First-principles data

| Crystal | Symmetry | Theory | Remark | Result |
|---|---|---|---|---|
| C5H9CuNO5 | P-1 | hybrid DFT (HSE06) | - | calculated direct band gap 3.72 eV |
| SrZnSn | P63/mmc | r2SCAN+SOC | The undoped crystal's own electrons and holes change the coefficient by 10 μV/K or more up to 10²⁰ per cm³ at 300 K, up to 10²⁰ at 600 K and up to 10²⁰ at 900 K, and the second set's often at heavier doping and lower temperature too. Those values, of which some even have their sign reversed, hang on the overlap, and on giving electrons and holes the same relaxation time. r2SCAN can close a real gap. HSE06 gives these bands no gap | n_i at 300 K 1.8e+20 per cm³; n_i at 600 K 2.2e+20 per cm³; n_i at 900 K 2.9e+20 per cm³ |
| BaY4Ca | P4/mmm | hybrid DFT (HSE06) | without LO-TO splitting | maximum zone-center phonon frequency (no LO-TO splitting) 160 cm⁻¹ |
| C10H14MnN4O8 | P-1 | r2SCAN+rVV10 | - | conduction-band effective mass 3.20 m_e |